Simulation summary

formula	symmetry	system	theory	result	lab value
Rb3Mn2Se4	C2/c	-	r2SCAN+rVV10	energy above the hull (EAH) 41 meV/atom; cohesive energy Ec 3.41 eV per atom; total DOS at the Fermi energy 0.30 per eV per atom; unenhanced Sommerfeld coefficient γ 6.39 mJ/(mol K²); crystal density 4.03 g/cc	-
Pd8GaAs2	Immm	-	r2SCAN	energy above the hull (EAH) 52 meV/atom; cohesive energy Ec 4.16 eV per atom; total DOS at the Fermi energy 0.34 per eV per atom; unenhanced Sommerfeld coefficient γ 8.7 mJ/(mol K²); crystal density 10.57 g/cc	-
Mn2PuSe4	Cmcm	-	r2SCAN	energy above the hull (EAH) 34 meV/atom; cohesive energy Ec 4.05 eV per atom; total DOS at the Fermi energy 0.47 per eV per atom; unenhanced Sommerfeld coefficient γ 7.77 mJ/(mol K²); crystal density 7.09 g/cc; formation energy E_f calculated with spin–orbit coupling (SOC) -1.208 eV per atom	-
SrO	P63/mmc	started as P63/mmc	LDA	298.15 K entropy 52.32 J/(mol K)	SrO (Fm-3m): standard entropy 54.4 J/(mol K) (298 K)
Mg3SSe2	Immm	-	r2SCAN	minimum optical phonon frequency ω_min at the Γ point (imaginary modes negative) 114.0 1/cm; coefficient of linear expansion at room temperature averaged over the three principal axes 16.54 ppm/K; mean Gruneisen parameter ⟨γ⟩ (300 K) 1.780; Cp(300 K) 142.86 J/(mol K); 298.15 K entropy 181.68 J/(mol K)	-
D022 TaNi3	I4/mmm	-	r2SCAN	vibrational entropy at 50 K 6.4 J/(mol K); vibrational entropy at 100 K 32.0 J/(mol K); vibrational entropy at 200 K 82.4 J/(mol K); vibrational entropy at 298 K 118.0 J/(mol K); vibrational entropy at 600 K 185.2 J/(mol K); vibrational entropy at 1000 K 235.6 J/(mol K)	-
MgMnIn4S8	R3m	-	r2SCAN	isochoric molar heat capacity at 50 K 84 J/(mol K); isochoric molar heat capacity at 100 K 192 J/(mol K); isochoric molar heat capacity at 200 K 290 J/(mol K); isochoric molar heat capacity at 298 K 319 J/(mol K); isochoric molar heat capacity at 600 K 342 J/(mol K); isochoric molar heat capacity at 1000 K 346 J/(mol K)	-
MnCd15Sn16As24P8	P1	-	a learned potential, quasi-harmonic to first order, at constant pressure, without any electrons' part, on a structure that the potential relaxed and DFT didn't	Cp at room temperature (MLIP) 1504 J/(mol K)	-